Computed values

Calculations on LaFeIrSi2 (I-4m2) with r²SCAN yield a conventional cell volume of 170.4 Å³ and a number of formula units Z of 2.